Calculated properties

Within LDA, Fe5Si (space group P-3m1) (-0.5% biaxial strain in the (0001) plane) is found to have a net magnetic moment μ of 1.42 μB per atom.
CuSO4 (space group Pban) was studied in r2SCAN+rVV10, where its net magnetic moment μ equals 0.00 μB per atom.